[r2SCAN+U] lithium manganese vanadium fluoride (LiMnVF6) (P321): energy above the convex hull = 0.0 meV atom⁻¹, mass per unit volume = 3.70 g/cm^3; vs experimental value: density = 3.705 g/cm³ (trigonal, LiMnGaF6 type, X-ray density)